First-principles data

1. tetragonal CaCd2ZnPo4 (I-42m, tetragonal): r2SCAN+rVV10 calculated smallest valence-to-conduction band separation at the same k-point 0.59 eV
2. C15 ZrV2, with the lattice vectors of ZrMo2: DFT (PBEsol) lowest q = 0 optical phonon frequency ν_opt (minus sign if imaginary) -65.19 1/cm
3. monoclinic SrPbUO6 (P21, monoclinic), spin-paired calculation: r2SCAN meta-GGA volume 16.1 Å^3/atom
4. cubic Rb3BiS3 (P213, cubic): HSEsol calculated smallest valence-to-conduction band separation at the same k-point 3.42 eV, calculated band gap including spin-orbit coupling 3.13 eV, crystal density 3.99 g/cm^3, decomposition energy (negative if stable) -74 meV/atom
5. orthorhombic Li7Fe9O16 (P222, orthorhombic): r2SCAN+U volume 9.1 Å^3/atom
6. La2Ga2VO7Br (P4bm): r2SCAN+U maximum on-site magnetic moment 1.44 μ_B, magnetization 0.00 T, energy of the lowest non-ferromagnetic order relative to the ferromagnetic state -4 meV per magnetic atom
7. orthorhombic CuSiB6 (Aea2, orthorhombic): r2SCAN meta-GGA optical dielectric constant calculated with r2SCAN 10.89
8. cubic LaMnNi4 (F-43m, cubic), transition: Curie: PBE force theorem paramagnetic Curie temperature θp (force theorem) 299 K, magnon bandwidth from the magnetic force theorem 33 meV, coefficient D of the long-wavelength magnon dispersion ħω ≈ Dq² from the force theorem 168 meV Å²
9. trigonal Hf3Co2Ru (P-3m1, trigonal): r2SCAN meta-GGA formation energy per atom -0.54 eV/atom
10. orthorhombic NaPdSn (Pnma, orthorhombic): a learned potential, quasi-harmonic to first order, on a structure that the potential relaxed and DFT didn't MLIP-predicted CLTE at T = 300 K, averaged over the three axes 14.2 ppm/K, Grüneisen parameter γ at 300 K (MLIP) 1.29, thermal pressure coefficient at 300 K from a machine-learning potential 2.43 MPa/K, lattice thermal expansion coefficient (1/a)(da/dT) at 300 K with an ML potential 24.0 ppm/K, linear thermal expansion coefficient along the b axis at 300 K from a machine-learned potential 28.5 ppm/K, coefficient of linear thermal expansion parallel to c at 300 K (machine learning force field) -10.1 ppm/K
11. tetragonal Ga2AlNAs2 (I-4m2, tetragonal): DFT (PBEsol) volume 18.4 Å^3/atom
12. orthorhombic MgVO2(OH)2 (P21212, orthorhombic): r2SCAN+D3 formation energy per atom -2.17 eV/atom
13. orthorhombic Rb3Co2O5 (Ama2, orthorhombic): r2SCAN+U (remark: the magnetic order is undecided) magnetization 0.06 T, energy of the lowest non-ferromagnetic order relative to the ferromagnetic state -329.3 meV per magnetic atom
14. tetragonal ThTi2Si2C (P4/mmm, tetragonal): r2SCAN meta-GGA formation energy per atom -0.85 eV/atom
15. rhombohedral NaRhO2 (R-3m, rhombohedral): MACE-MPA-0 (machine-learned potential) lowest q = 0 optical phonon frequency ν_opt (minus sign if imaginary) -122.4 1/cm
16. orthorhombic Sr2Pt2Hg (Immm, orthorhombic): the RPA on formation and cohesion (on PBEsol's orbitals) RPA formation energy -0.76 eV/atom
17. Heusler ScPd2In (Fm-3m, cubic): DFT (PBEsol) volume 17.1 Å^3/atom
18. 4H-SnSe2 (P63mc, hexagonal), ultrathin sheet, N = 3 layers: PBE+D3(BJ) cleaving energy 0.37 J/m^2
19. tetragonal LiHg2GaS4 (I-42m, tetragonal): r2SCAN meta-GGA electron band mass 0.19 mₑ
20. cubic Lu5Mg24 (I-43m, cubic): r2SCAN meta-GGA net spin moment 0.02 μB/atom
21. tetragonal K3MnO4 (I-42m, tetragonal): r2SCAN+U crystal density 2.69 g/cm^3 [experiment: K3MnO4 (phase not stated): density = 2.78 g/cm³]
22. RbGaF4 (I-4m2), on the lattice of CsGaF4: DFT (PBE) lowest q = 0 optical phonon frequency ν_opt (minus sign if imaginary) 15.85 1/cm, one-third of the trace of the high-frequency dielectric tensor 1.829, long-wavelength index of refraction (isotropic average) 1.352, linear birefringence (e-ray index minus o-ray index) -0.004
23. monoclinic Na2FeO3 (Cc, monoclinic): r2SCAN+U maximum on-site magnetic moment 3.12 μ_B, magnetization 0.00 T, energy of the lowest non-ferromagnetic order relative to the ferromagnetic state -8 meV per magnetic atom
24. cubic HgZnP (F-43m, cubic): AM05 DOS near EF (about ±0.2 eV) 0.562 states/eV per atom, average band velocity magnitude at EF 6.994 10⁵ m/s